Computed values

[HSE06 hybrid DFT] w-AlN, O_N–V_N complex (remark: O_N–v_N(+4) may not be converged): (2+/4+) defect level above the top of the valence band = 0.47 eV, (2+/4+) defect level below the bottom of the conduction band = 5.13 eV
[HSE06 hybrid DFT] rutile TiO2 (space group P42/mnm), F_O–V_O complex (remark: sensitive to the host's soft mode): (0/+) defect level above the top of the valence band = 3.17 eV, (0/+) defect level below the bottom of the conduction band = 0.22 eV
[r2SCAN meta-GGA] baddeleyite (ZrO2), C_O: (2−/3+) defect level above the top of the valence band = 2.20 eV
[DD-RSH-CAM] orthorhombic ordered Cd0.5Zn0.5Se (space group Pmn21), H_i: (−/+) defect level above the top of the valence band = 1.79 eV, (−/+) defect level below the bottom of the conduction band = 0.62 eV
[HSE06 hybrid DFT] monoclinic Sr4BiI5 (space group C2/m), V_I, site 4i at 0.33 0 0.65: (0/+) defect level above the top of the valence band = 1.20 eV, (0/+) defect level below the bottom of the conduction band = 0.78 eV
[r2SCAN with HSE06 band edges] orthorhombic Ca2SnO4 (space group Pbam), O_i: (+/2+) defect level above the top of the valence band = 0.38 eV, (+/2+) defect level below the bottom of the conduction band = 4.12 eV, (0/+) defect level above the top of the valence band = 1.04 eV, (0/+) defect level below the bottom of the conduction band = 3.46 eV, (2−/0) defect level above the top of the valence band = 2.83 eV, (2−/0) defect level below the bottom of the conduction band = 1.66 eV
[r2SCAN with HSE06 band edges] Na4PbO4 (space group P-1), Pb on Na's site, site 2i at 0.24 0.98 0.57 (remark: further charges may be stable): (2+/3+) defect level above the top of the valence band = 0.75 eV, (2+/3+) defect level below the bottom of the conduction band = 2.06 eV, (+/2+) defect level above the top of the valence band = 0.94 eV, (+/2+) defect level below the bottom of the conduction band = 1.88 eV, (0/+) defect level above the top of the valence band = 2.71 eV, (0/+) defect level below the bottom of the conduction band = 0.11 eV
[HSE06 hybrid DFT] InAlSb2 (space group R3m), C on Sb's site, site 3a at 0 0 0.62: (−/0) defect level above the top of the valence band = 0.03 eV, (−/0) defect level below the bottom of the conduction band = 1.13 eV
[DD-RSH-CAM] orthorhombic Ga3Al2P3S3 (space group Pmm2), V_P, site 1c at 0.5 0 0.74 (remark: further charges may be stable): (+/3+) defect level above the top of the valence band = 0.45 eV, (+/3+) defect level below the bottom of the conduction band = 2.51 eV, (−/+) defect level above the top of the valence band = 1.49 eV, (−/+) defect level below the bottom of the conduction band = 1.47 eV, (3−/−) defect level above the top of the valence band = 2.65 eV, (3−/−) defect level below the bottom of the conduction band = 0.31 eV
[DD-RSH-CAM] rhombohedral double perovskite Ba2BiSbO6, N_O: (2+/3+) defect level above the top of the valence band = 0.15 eV, (2+/3+) defect level below the bottom of the conduction band = 3.39 eV, (−/0) defect level above the top of the valence band = 1.02 eV, (−/0) defect level below the bottom of the conduction band = 2.52 eV
[DD-RSH-CAM] 3C-SiC, Li_Si: (3−/2−) defect level above the top of the valence band = 2.42 eV, (3−/2−) defect level below the bottom of the conduction band = 0.03 eV
[HSE06 hybrid DFT] monoclinic ZnTi(BO3)2 (space group P21/c), Li_Zn (remark: further charges may be stable): (−/0) defect level above the top of the valence band = 0.72 eV, (−/0) defect level below the bottom of the conduction band = 3.67 eV
[HSE06 hybrid DFT] orthorhombic ordered Ba0.75Sr0.25O (space group Cmmm), Sr_i (remark: further charges may be stable): (+/2+) defect level above the top of the valence band = 3.40 eV, (+/2+) defect level below the bottom of the conduction band = 0.00 eV, (0/+) defect level above the top of the valence band = 3.40 eV, (0/+) defect level below the bottom of the conduction band = 0.00 eV
[PBE0] rutile SnO2 (space group P42/mnm), Ca_Sn: (0/+) defect level above the top of the valence band = 0.68 eV, (−/0) defect level above the top of the valence band = 1.28 eV, (2−/−) defect level above the top of the valence band = 1.55 eV
[DD-RSH-CAM] sodalite-type Ca4Al6O13, Si_Al: (0/+) defect level above the top of the valence band = 7.82 eV, (0/+) defect level below the bottom of the conduction band = 0.16 eV
[r2SCAN meta-GGA] Hf–Si–N–O glass (18.2 at.% Hf, 18.2 at.% Si, 18.2 at.% N and 45.5 at.% O), Si_O, mean over sites (remark: the same calculation in HSE06 failed its lab check in oxides; a learned potential made the glass): (2−/0) defect level above the top of the valence band = 2.83 eV, (−/2+) defect level above the top of the valence band = 2.26 eV
[HSE06 hybrid DFT] Na2CaP2S6·8H2O (space group C2/c), H vacancy, site 8f at 0.14 0.5 0.8: (−/+) defect level above the top of the valence band = 1.64 eV, (−/+) defect level below the bottom of the conduction band = 2.83 eV
[HSE06 hybrid DFT] orthorhombic CdBeSe2 (space group Pna21), V_Se, site 4a at 0.11 0.15 0.6: (0/2+) defect level above the top of the valence band = 1.34 eV, (0/2+) defect level below the bottom of the conduction band = 1.48 eV
[r2SCAN meta-GGA] Al–Hf–O glass (25 at.% Al, 12.5 at.% Hf and 62.5 at.% O), Mg_Al, mean over sites (remark: the same calculation in HSE06 failed its lab check; a learned potential made the glass): (−/0) defect level above the top of the valence band = 0.30 eV
[r2SCAN with HSE06 band edges] hexagonal Na6MgS4 (space group P63mc), S_i: (2−/−) defect level above the top of the valence band = 2.57 eV, (2−/−) defect level below the bottom of the conduction band = 0.99 eV
[DD-RSH-CAM] orthorhombic ordered Mg0.5Zn0.5Se (space group Pmn21), Zn_Se, site 2a at 0 0.43 0.13: (2−/−) defect level above the top of the valence band = 3.72 eV, (2−/−) defect level below the bottom of the conduction band = 0.10 eV
[HSE06 hybrid DFT] monoclinic RuPSe (space group P21/c), N_Se: (0/+) defect level above the top of the valence band = 0.14 eV, (0/+) defect level below the bottom of the conduction band = 0.67 eV
[r2SCAN with HSE06 band edges] stibiocolumbite (NbSbO4), Te_Sb: (−/+) defect level above the top of the valence band = 2.67 eV, (−/+) defect level below the bottom of the conduction band = 1.06 eV
[r2SCAN meta-GGA] Si2N2O (space group Cmc21), B on Si's site next to P on Si's site (remark: some electrons of B_Si–P_Si(-4) may be the host's own; B_Si–P_Si(-4) may not be converged; the host may rearrange around B_Si–P_Si(-4)): (4−/2−) defect level above the top of the valence band = 5.84 eV
[r2SCAN+rVV10 with HSE06 band edges] tetragonal MgHgZn2Se4 (space group I-42m), V_Mg (remark: further charges may be stable): (0/2+) defect level above the top of the valence band = 0.30 eV, (0/2+) defect level below the bottom of the conduction band = 1.68 eV, (−/0) defect level above the top of the valence band = 0.80 eV, (−/0) defect level below the bottom of the conduction band = 1.17 eV, (2−/−) defect level above the top of the valence band = 0.84 eV, (2−/−) defect level below the bottom of the conduction band = 1.14 eV
[HSE06 hybrid DFT] Al–N–O glass (42.9 at.% Al, 14.3 at.% N and 42.9 at.% O), Cl_i, mean over sites (remark: this method failed its lab check in oxides; a learned potential made the glass; the carrier often lies away from the defect): (−/+) defect level above the top of the valence band = 1.42 eV, (−/+) defect level below the bottom of the conduction band = 3.15 eV
[DD-RSH-CAM] chalcopyrite ZnSiAs2, Si_Zn: (+/2+) defect level above the top of the valence band = 1.09 eV, (+/2+) defect level below the bottom of the conduction band = 0.68 eV, (0/+) defect level above the top of the valence band = 1.33 eV, (0/+) defect level below the bottom of the conduction band = 0.44 eV
[r2SCAN with HSE06 band edges] rhombohedral BaMg(CO3)2 (space group R-3), Ni_Mg: (+/2+) defect level above the top of the valence band = 0.48 eV, (+/2+) defect level below the bottom of the conduction band = 5.78 eV, (0/+) defect level above the top of the valence band = 0.91 eV, (0/+) defect level below the bottom of the conduction band = 5.34 eV, (−/0) defect level above the top of the valence band = 4.90 eV
[HSE06 hybrid DFT] amorphous TeO2, interstitial N, mean over sites (remark: this method failed its lab check; a learned potential made the glass): (−/+) defect level above the top of the valence band = 1.83 eV, (−/+) defect level below the bottom of the conduction band = 2.09 eV, (3−/−) defect level above the top of the valence band = 1.90 eV, (3−/−) defect level below the bottom of the conduction band = 2.03 eV, (3−/0) defect level above the top of the valence band = 1.89 eV, (3−/0) defect level below the bottom of the conduction band = 2.04 eV
[r2SCAN with HSE06 band edges] triclinic RuMo2Se4 (space group P-1), N_Se, site 2i at 0.37 0.63 0.27 (remark: further charges may be stable): (−/0) defect level above the top of the valence band = 0.33 eV, (−/0) defect level below the bottom of the conduction band = 0.59 eV
[HSE06 hybrid DFT] MgZnTe2 (space group P-4m2), Te vacancy (remark: further charges may be stable): (0/2+) defect level above the top of the valence band = 1.29 eV, (0/2+) defect level below the bottom of the conduction band = 1.25 eV, (2−/0) defect level above the top of the valence band = 2.26 eV, (2−/0) defect level below the bottom of the conduction band = 0.28 eV
[HSE06 hybrid DFT] tetragonal Ba4Hf3O10 (space group I4/mmm), Ba_i (remark: further charges may be stable): (+/2+) defect level above the top of the valence band = 4.60 eV, (+/2+) defect level below the bottom of the conduction band = 0.59 eV, (0/+) defect level above the top of the valence band = 4.73 eV, (0/+) defect level below the bottom of the conduction band = 0.46 eV